DFT results

rhombohedral YBiTe$_3$ in R$\bar{3}$
functional: r²SCAN+rVV10
bulk elastic modulus: 46 GPa